Calculated properties

Task: estimate the DFT (r2SCAN) result for Ni₂ZnSn [Fm3̄m].
Answer: energy above hull (E_hull) 74 meV/atom, crystal binding energy relative to isolated atoms 3.67 eV/atom, total DOS at the Fermi energy 0.42 per eV per atom, unrenormalized Sommerfeld coefficient γ_0 3.96 mJ/(mol K²), ρ_calc 9.33 g/cm3 and E_form (SOC) -0.158 eV/atom